According to DFT-r2SCAN, Bi$_3$NF$_6$ in Pbcm has a CBM effective mass of 0.79 m_0.

At the r²SCAN+rVV10 level, Pb$_2$SrO$_2$Cl$_2$ in C2/m shows a CBM effective mass of 0.57 m_0.

According to DFT (LDA), Ca2Pb4Se3S3 in Pmmm has a CBM effective mass of 0.26 m_0.

According to r²SCAN+rVV10, Ca(BC$_4$N$_4$)$_2$·3H$_2$O in P$\bar{1}$ has a CBM effective mass of 14.00 m_0.

At the r²SCAN+U level, YCrSnO6 in Cc shows a CBM effective mass of 1.70 m_0.

At the r²SCAN+rVV10 level, RbTlSiSeS2 in C2/m shows a CBM effective mass of 1.10 m_0.

At the r²SCAN+U level, Ca3MnO4 in C2/m shows a CBM effective mass of 0.78 m_0.

According to DFT (LDA), GaAl4As5 in I-4m2 (remark: doubtful) has a CBM effective mass of 0.32 m_0.

At the r²SCAN+rVV10 level, ScCaKCl$_6$ in P$\bar{3}$1c shows a CBM effective mass of 33.00 m_0.

At the HSE06+D3(BJ) level, CBr$_4$N$_2$S$_3$ in Pna2$_1$ (at 2 GPa) shows a CBM effective mass of 3.96 m_0.

At the DFT-PBEsol level, CaSr$_5$GeO$_8$ in Immm shows a CBM effective mass of 0.38 m_0.

At the r²SCAN+rVV10 level, SrSeO$_3$ in P2$_1$/c shows a CBM effective mass of 2.80 m_0.

At the r²SCAN+D3(BJ) level, a two-dimensional structure of La$_2$GeI$_2$ in P$\bar{3}$m1 (2 layers) shows a CBM effective mass of 0.31 m_0.

According to r²SCAN+rVV10, C$_6$H$_{22}$N$_4$O$_{16}$P$_4$Zn$_4$ in P$\bar{1}$ has a CBM effective mass of 0.74 m_0.

At the r²SCAN+U level, WCrGaO$_6$ in P4$_2$nm shows a CBM effective mass of 2.40 m_0.

At the r²SCAN+rVV10 level, AgCuRb$_4$As$_2$ in C2/m shows a CBM effective mass of 0.43 m_0.